When GaO4V [#30] is calculated with r²SCAN, the maximum longitudinal piezoelectric stress coefficient is 3.92 C/m2, the largest longitudinal piezoelectric modulus d is 75.2 pC/N, the highest shear-mode piezoelectric charge coefficient is 194 pC/N, the magnitude of the hydrostatic piezoelectric coefficient d_h is 5.0 pC/N, the piezoelectric voltage constant g_33 maximized over crystal orientation is 114 mV m/N and the maximum thickness-mode electromechanical coupling coefficient k_t² is 21.3 %.

When Ba2Bi2Ca [#36] is calculated with r2SCAN+rVV10 and r2SCAN, the maximum longitudinal piezoelectric stress coefficient is 0.22 C/m2, the largest longitudinal piezoelectric modulus d is 16.4 pC/N, the highest shear-mode piezoelectric charge coefficient is 25.1 pC/N, the magnitude of the hydrostatic piezoelectric coefficient d_h is 4.7 pC/N, the piezoelectric voltage constant g_33 maximized over crystal orientation is 116 mV m/N and the maximum thickness-mode electromechanical coupling coefficient k_t² is 1.3 %.

We ran r2SCAN and HSE06 on CaCoOS [#186] and found that its maximum longitudinal piezoelectric stress coefficient is 0.42 C/m2, its largest longitudinal piezoelectric modulus d is 4.9 pC/N, its highest shear-mode piezoelectric charge coefficient is 8.5 pC/N, its magnitude of the hydrostatic piezoelectric coefficient d_h is 2.9 pC/N, its piezoelectric voltage constant g_33 maximized over crystal orientation is 48.1 mV m/N and its maximum thickness-mode electromechanical coupling coefficient k_t² is 1.5 %.

When Cs2LiVO4 [Cmc21] is calculated with r²SCAN, the maximum longitudinal piezoelectric stress coefficient is 0.11 C/m2, the largest longitudinal piezoelectric modulus d is 6.3 pC/N, the magnitude of the hydrostatic piezoelectric coefficient d_h is 1.7 pC/N, the piezoelectric voltage constant g_33 maximized over crystal orientation is 87.6 mV m/N, the maximum thickness-mode electromechanical coupling coefficient k_t² is 0.4 % and the maximum clamped-film piezoelectric constant e_31,f is 0.13 C/m2.

When AgAlSeTe [#24] is calculated with r2SCAN+rVV10 and r2SCAN, the maximum longitudinal piezoelectric stress coefficient is 0.21 C/m2, the largest longitudinal piezoelectric modulus d is 5.3 pC/N, the highest shear-mode piezoelectric charge coefficient is 12.7 pC/N, the magnitude of the hydrostatic piezoelectric coefficient d_h is 0.0 pC/N, the piezoelectric voltage constant g_33 maximized over crystal orientation is 64.1 mV m/N and the maximum thickness-mode electromechanical coupling coefficient k_t² is 0.7 %.

We ran r²SCAN on GaO6SbZr [#102] and found that its maximum longitudinal piezoelectric stress coefficient is 0.40 C/m2, its largest longitudinal piezoelectric modulus d is 1.8 pC/N, its highest shear-mode piezoelectric charge coefficient is 4.1 pC/N, its magnitude of the hydrostatic piezoelectric coefficient d_h is 0.9 pC/N, its piezoelectric voltage constant g_33 maximized over crystal orientation is 11.3 mV m/N and its maximum thickness-mode electromechanical coupling coefficient k_t² is 0.3 %.

We ran r²SCAN on LiNbO3-type MgTiO3 [R3c] and found that its maximum longitudinal piezoelectric stress coefficient is 2.87 C/m2, its largest longitudinal piezoelectric modulus d is 18.7 pC/N, its highest shear-mode piezoelectric charge coefficient is 37.4 pC/N, its magnitude of the hydrostatic piezoelectric coefficient d_h is 6.7 pC/N, its piezoelectric voltage constant g_33 maximized over crystal orientation is 73.5 mV m/N and its maximum thickness-mode electromechanical coupling coefficient k_t² is 14.6 %.

We ran r2SCAN+rVV10 and r2SCAN on SSeSn2 [#31] and found that its maximum longitudinal piezoelectric stress coefficient is 0.35 C/m2, its largest longitudinal piezoelectric modulus d is 14.4 pC/N, its highest shear-mode piezoelectric charge coefficient is 17.0 pC/N, its magnitude of the hydrostatic piezoelectric coefficient d_h is 3.5 pC/N, its piezoelectric voltage constant g_33 maximized over crystal orientation is 63.3 mV m/N and its maximum thickness-mode electromechanical coupling coefficient k_t² is 1.0 %.

We ran r2SCAN+rVV10 and r2SCAN on beta-BiKP2Se6 and found that its maximum longitudinal piezoelectric stress coefficient is 1.66 C/m2, its largest longitudinal piezoelectric modulus d is 68.8 pC/N, its highest shear-mode piezoelectric charge coefficient is 80.9 pC/N, its magnitude of the hydrostatic piezoelectric coefficient d_h is 43.3 pC/N, its piezoelectric voltage constant g_33 maximized over crystal orientation is 185 mV m/N and its maximum thickness-mode electromechanical coupling coefficient k_t² is 25.6 %.

We ran r2SCAN+U and HSE06 on HfMnO6Sn [#102] and found that its maximum longitudinal piezoelectric stress coefficient is 0.13 C/m2, its largest longitudinal piezoelectric modulus d is 0.6 pC/N, its highest shear-mode piezoelectric charge coefficient is 0.9 pC/N, its magnitude of the hydrostatic piezoelectric coefficient d_h is 0.3 pC/N, its piezoelectric voltage constant g_33 maximized over crystal orientation is 3.8 mV m/N and its maximum thickness-mode electromechanical coupling coefficient k_t² is 0.0 %.

We ran r²SCAN on Be2SSe [#115] and found that its maximum longitudinal piezoelectric stress coefficient is 0.30 C/m2, its largest longitudinal piezoelectric modulus d is 1.9 pC/N, its highest shear-mode piezoelectric charge coefficient is 3.3 pC/N, its magnitude of the hydrostatic piezoelectric coefficient d_h is 0.0 pC/N, its piezoelectric voltage constant g_33 maximized over crystal orientation is 29.2 mV m/N and its maximum thickness-mode electromechanical coupling coefficient k_t² is 0.7 %.

We ran r2SCAN+rVV10 and r2SCAN on Ba2BiOSbSr2 [#107] and found that its maximum longitudinal piezoelectric stress coefficient is 1.02 C/m2, its largest longitudinal piezoelectric modulus d is 17.6 pC/N, its highest shear-mode piezoelectric charge coefficient is 16.2 pC/N, its magnitude of the hydrostatic piezoelectric coefficient d_h is 10.2 pC/N, its piezoelectric voltage constant g_33 maximized over crystal orientation is 62.8 mV m/N and its maximum thickness-mode electromechanical coupling coefficient k_t² is 5.6 %.